DFT results

Calculations on triclinic La2FePtO6 (P-1) with r²SCAN+U (remark: has imaginary modes) yield a maximum imaginary frequency in the phonon spectrum (given as negative) of -67 cm⁻¹, an ω_max of 684 cm⁻¹ and a highest LO phonon frequency at Γ of 674 cm⁻¹.

Calculations on tetragonal ZnSnSi4O10 (P4/ncc) with r2SCAN (remark: has imaginary modes) yield a maximum imaginary frequency in the phonon spectrum (given as negative) of -63 cm⁻¹, an ω_max of 1239 cm⁻¹ and a highest LO phonon frequency at Γ of 1239 cm⁻¹.

Calculations on tetragonal PdInTeO6 (P4_2nm) with r2SCAN (remark: has imaginary modes) yield a maximum imaginary frequency in the phonon spectrum (given as negative) of -447 cm⁻¹.

With r2SCAN, we obtain for Cu3AsO4 (I-42m) (remark: has imaginary modes) a maximum imaginary frequency in the phonon spectrum (given as negative) of -95 cm⁻¹.

With r²SCAN+rVV10, we obtain for monoclinic Cs2Tl3Br5 (C2/m) (remark: has imaginary modes) a maximum imaginary frequency in the phonon spectrum (given as negative) of -16 cm⁻¹, an ω_max of 124 cm⁻¹ and a highest LO phonon frequency at Γ of 124 cm⁻¹.

Calculations on Ca3V2O7 (Cm) with r²SCAN+U (remark: has imaginary modes) yield a maximum imaginary frequency in the phonon spectrum (given as negative) of -260 cm⁻¹ and an ω_max of 763 cm⁻¹.

Calculations on Ca3Ta4O12F2 (R-3m) with r2SCAN (remark: has imaginary modes) yield a maximum imaginary frequency in the phonon spectrum (given as negative) of -16 cm⁻¹ and an ω_max of 918 cm⁻¹.

With r2SCAN, we obtain for Ca19Ag8N7 (Fm-3m) (remark: has imaginary modes) a maximum imaginary frequency in the phonon spectrum (given as negative) of -35 cm⁻¹ and an ω_max of 521 cm⁻¹.

With r2SCAN, we obtain for rhombohedral CaZn3(CO3)4 (R32) (remark: has imaginary modes) a maximum imaginary frequency in the phonon spectrum (given as negative) of -54 cm⁻¹, an ω_max of 1599 cm⁻¹ and a highest LO phonon frequency at Γ of 1599 cm⁻¹.

With r²SCAN+rVV10, we obtain for orthorhombic CoC4N2H4Cl2 (Cmmm) (remark: has imaginary modes) a maximum imaginary frequency in the phonon spectrum (given as negative) of -48 cm⁻¹ and an ω_max of 3244 cm⁻¹.

Calculations on trigonal Sr3Fe2TeO9 (P-3c1) with r²SCAN+U (remark: has imaginary modes) yield a maximum imaginary frequency in the phonon spectrum (given as negative) of -31 cm⁻¹, an ω_max of 766 cm⁻¹ and a highest LO phonon frequency at Γ of 766 cm⁻¹.